| crystal | space group | system | theory | result |
|---|---|---|---|---|
| rutile GeO2 | P42/mnm | holes | r²SCAN with spin–orbit coupling | Seebeck coefficient S at T = 300 K and doping concentration 1e+18 cm⁻³ 532 μV/K; Seebeck coefficient S at T = 300 K and doping concentration 1e+19 cm⁻³ 336 μV/K; Seebeck coefficient S at T = 300 K and doping concentration 1e+20 cm⁻³ 155 μV/K; Seebeck coefficient S at T = 300 K and doping concentration 1e+21 cm⁻³ 46 μV/K |
| YCr6Ge6 | P6/mmm | (10-11) surface, 3.9 Å film | HSE | density of states N(E) averaged over approximately EF ± 0.2 eV 0.274 states/eV per atom |
| Mn2CoGe | P4/mmm, #123 | - | r²SCAN | real dielectric function ε1(633 nm) 0.45; imaginary dielectric function ε2(633 nm) 16 |
| Sr2TiIrO6 | Fm-3m, #225 | - | HSE | calculated band gap in one spin channel 3.15 eV |